First-principles data

According to r2SCAN, TaPd$_{4}$Pt$_{4}$ (space group I4/mmm, No. 139) has a ρλ figure of merit along the worst transport axis of 9.93 ×10⁻¹⁶ Ω m².